Simulation summary

Sr6N3ClF2 in P-3m1 by r2SCAN => enthalpy of formation -1.94 eV atom⁻¹